Simulation summary

| formula | space group | method | optical reflectivity R at 450 nm [%] | optical reflectivity R at 550 nm [%] | optical reflectivity R at 633 nm [%] | optical reflectivity R at 650 nm [%] |
|---|---|---|---|---|---|---|
| La$_{2}$HfCo | Pnma | r²SCAN | 63 | 60 | 62 | 63 |
| Sc$_{4}$NiAl$_{3}$ | P4/mmm | r²SCAN | 50 | 54 | 56 | 57 |
| ScNiRuAl | Pmmm | r²SCAN | 42 | 54 | 56 | 56 |
| Y5Al2As | I4/mcm | r²SCAN | 39 | 47 | 53 | 54 |